Calculated properties

| Formula | Space group | System | Method | Remark | Result | measured |
|---|---|---|---|---|---|---|
| LiKSO4 | I-4 | keeping the LiAgSO4 lattice | r2SCAN+D3(BJ) | - | lowest zone-centre optic mode frequency (negative when imaginary) -96.45 cm-1; average ε_∞ 2.158; long-wavelength refractive index n_∞ averaged over polarisation directions 1.469; Δn (n_e − n_o) -0.003 | unstrained LiKSO4 (II, P63): size of the birefringence = 0.0006 (at 546.1 nm); unstrained LiKSO4 (hexagonal, P63): refractive index = 1.4697 (at 656.3 nm, along c) |
| CaMg3As2N6 | P1 | - | PBEsol | - | lowest zone-centre optic mode frequency (negative when imaginary) 171.2 cm-1; average ε_∞ 4.937; long-wavelength refractive index n_∞ averaged over polarisation directions 2.222 | - |
| MgZr3N2Cl6 | P3m1 | - | vdW-DF-cx | - | calculated density 3.77 g/cm³; E_hull (compound itself excluded from the hull) 18 meV/atom; density of states at the Fermi energy 0.08 per eV per atom | - |
| (101) Mo4BSi surface | P4/mcc | 9.2-Å-thick slab | PET-OMat-S (machine-learned potential) | - | specific surface energy 2.55 J/m^2 | - |
| Al3P2As | Imm2 | +1.5% biaxial strain parallel to (100), zero out-of-plane strain | HSE06 | - | theoretical minimum direct band gap 2.257 eV | - |
| Sr2CaI6 | C2/m | - | r2SCAN+rVV10 | - | effective hole mass for density of states calculations 1.1 m₀; valence band effective density of states N_v at room temperature 3e+19 cm⁻³; VB1–VB2 splitting 0.23 eV | - |
| monoclinic ZrO2 | P21/c | Ga on Zr's site next to Sc on Zr's site | HSE06 | the host may rearrange around Ga_Zr–Sc_Zr(0); shallow levels aren't counted | most positive stable charge state 0 e | - |
| KNaCdSnS4 | I-4 | - | HSE06 | - | theoretical E_gap 3.01 eV | - |
| MgRh5Al4 | P4/mmm | - | r2SCAN | - | bulk modulus B_0 190 GPa | - |
| BaAsSe2 | C2 | n-type carriers | r2SCAN+SOC | - | S at carrier concentration 1e+18 cm⁻³ and T = 600 K -560 μV/K; S at carrier concentration 1e+19 cm⁻³ and T = 600 K -363 μV/K; S at carrier concentration 1e+20 cm⁻³ and T = 600 K -180 μV/K; S at carrier concentration 1e+21 cm⁻³ and T = 600 K -61 μV/K | - |
| NiIrSn2 | Pnnm | - | r2SCAN | - | reflectance at a wavelength of 450 nm 44 %; reflectance at a wavelength of 550 nm 52 %; reflectance at a wavelength of 633 nm 56 %; reflectance at a wavelength of 650 nm 57 % | - |
| Ta4Co5Sb5 | I-4 | - | r2SCAN | - | elastic stiffness constant C16 3.6 GPa | - |
| La6RuSn2 | P-62m | - | r2SCAN | - | ΔE_f -0.58 eV atom⁻¹ | - |
| Fe2Co | I4/mmm | at 8 GPa | OFR2 | - | net spin moment 2.33 μ_B/atom | - |
| HgTe | P3221 | substitutional La impurity at the Hg site (LaHg), at the allowed chemical potentials that minimize its formation energy | r2SCAN+rVV10 with HSE06 band edges | further charges may be stable | formation energy (E_F = E_g/2) 1.13 eV | - |
| LiMgTeI | P3m1 | - | PET-OMAD-S (machine-learned potential) | - | Hill-averaged shear modulus G_H 10.11 GPa; E_VRH 26.61 GPa; second-order elastic constant C11 39.49 GPa; second-order elastic constant C12 17.93 GPa; second-order elastic constant C13 13.18 GPa; second-order elastic constant C33 48.79 GPa | - |
| Zr3Fe on amorphous ZrO2 | - | - | r2SCAN | a learned potential made the glass; this method failed a lab check: effective work function on HfO₂ | effective work function of the metal on the dielectric 3.679 eV | - |
| Y2SnN | R-3m | neutral Sn vacancy defect (VSn), pure-element reservoirs, 28-atom supercell | HSE06 | doubtful: it includes the strain energy of another functional's geometry | defect formation energy 2.29 eV | - |
| Ba4Sb2N | I4/mmm | - | r2SCAN+rVV10 | - | reflectance at a wavelength of 450 nm 31 %; reflectance at a wavelength of 550 nm 33 %; reflectance at a wavelength of 633 nm 27 %; reflectance at a wavelength of 650 nm 26 % | - |
| Li7CuSi2 | Pnma | - | r2SCAN | - | closest Cu–Si contact distance 2.29 angstrom; nearest-neighbour Li–Li distance 2.52 angstrom; closest Li–Si contact distance 2.58 angstrom | - |
| (101) zircon-type ScVO4 surface | - | terminated by Sc over 2 O | r2SCAN | - | energy of occupied surface states above the valence band maximum 0.27 eV; scalar surface stress ½ Tr f (positive if tensile) 0.1 N/m | - |
| cubic SrHfO3 | Pm-3m | - | r2SCAN | has imaginary modes; without LO-TO splitting | highest optical phonon frequency at Γ 589 cm-1 | - |
| La2RhPt | P21/m | - | r2SCAN | - | N(E_F) 0.53 per eV per atom | - |
| URuB4 | Cmmm | neutral U vacancy defect (VU), at the U-rich extreme | r2SCAN | - | defect formation energy 4.20 eV | - |